{"compound": "Nb3Au (110)/InGaAs2 (100) [zincblende (110)] stack", "method": "r2SCAN+rVV10", "remark": "this method failed a lab check: work of separation", "work of separation [J/m²]": 2.98}
{"compound": "Sc2Rh5B2As", "space_group": "P4/mbm", "method": "r²SCAN", "colour CIELAB (L*)": 76, "colour CIELAB (a*)": -1, "colour CIELAB (b*)": 2, "colour CIELAB (C*)": 3}
{"compound": "NaScGe2O6", "space_group": "C2/c", "method": "HSE06", "electronic permittivity": 3.10, "refractive index": 1.76, "birefringence": 0.026, "reflectance below the gap": 0.076, "electronic polarisability [Å³ per formula unit]": 12.2}
{"compound": "RbTmO2", "space_group": "R-3m", "method": "r²SCAN", "hole mass (in the ab plane) [m_e]": 1.7, "hole mass (along c) [m_e]": 3.3}
{"compound": "Cu3GeSe2S2", "space_group": "Fmm2", "method": "r²SCAN", "permittivity at 633 nm (ε1)": 6.1, "permittivity at 633 nm (ε2)": 4.7}
{"compound": "lacunar spinel GaV4Se8", "space_group": "F-43m", "method": "r2SCAN0", "spin moment of V [μB]": 1.84}
{"compound": "BiScS2", "space_group": "P1", "system": "at 300 K", "method": "r2SCAN+rVV10", "lattice thermal conductivity within one 100 nm grain (a) [W/(m K)]": 2.1, "lattice thermal conductivity within one 100 nm grain (b) [W/(m K)]": 1.9, "lattice thermal conductivity within one 100 nm grain (c) [W/(m K)]": 0.60}
{"compound": "NaCu2ThCl8", "space_group": "P-1", "method": "r2SCAN+rVV10", "electron density of states mass [m_e]": 18, "effective density of conduction states at 300 K [per cm³]": 1.9e+21, "distance to the next conduction band of its spin [eV]": 2.92, "hole density of states mass [m_e]": 15, "effective density of valence states at 300 K [per cm³]": 1.4e+21, "distance to the next valence band of its spin [eV]": 0.36}
{"compound": "Pd4Se", "space_group": "P-42_1c", "method": "r²SCAN", "mean linear thermal expansion at 300 K [ppm/K]": 14.6, "mean linear thermal expansion from 300 to 1000 K [ppm/K]": 15.1, "fully quasi harmonic thermal expansion at 300 K [ppm/K]": 16.3, "electrons part of thermal expansion [ppm/K]": 0.1, "mean Gruneisen parameter at 300 K": 2.49, "thermal pressure at 300 K [MPa/K]": 6.3}
{"compound": "AgCoRuF6", "space_group": "P-31c", "method": "r2SCAN+U", "energy above hull [meV/atom]": 56, "density [g/cm³]": 4.93}
{"compound": "V2NiP3", "space_group": "C2/m", "method": "r²SCAN", "mean Bader charge (V) [e]": 1.21, "mean Bader charge (Ni) [e]": 0.18, "mean Bader charge (P) [e]": -0.86}
{"compound": "Ag2CdCl4", "space_group": "C2/m", "system": "on the lattice of K2CdCl4", "method": "r²SCAN", "electron effective mass [m_e]": 0.37}
{"compound": "WMo3Te2Se2S4", "space_group": "P3m1", "system": "at 300 K", "method": "r2SCAN+rVV10", "frequency below which heat is carried (50%) [cm-1]": 86, "frequency below which heat is carried (90%) [cm-1]": 136}
{"compound": "Fr2VTeSe2", "space_group": "C2/m", "method": "r²SCAN", "mean spins within spheres (V) [μB]": 0.50}
{"compound": "stannite CuZn2GaS4", "system": "substitutional silicon on the gallium site (Si_{Ga})", "method": "HSE06", "transition level above valence band (+1/0) [eV]": 2.60, "transition level below conduction band (+1/0) [eV]": 0.03}
{"compound": "Ba4NiFe3O12", "space_group": "R-3m", "method": "HSE06", "sizes of the largest moments within atomic spheres (Fe) [μB]": 3.84}